Computed values

crystal	space group	theory	BSE binding energy of the lowest singlet exciton [eV]	energy of the first non-dark singlet exciton relative to the lowest singlet [meV]	singlet–triplet exchange splitting of the lowest exciton [meV]
Rb3Y(BO3)2	Pnnm	the Bethe-Salpeter equation (on r²SCAN's bands)	0.740	516	38.8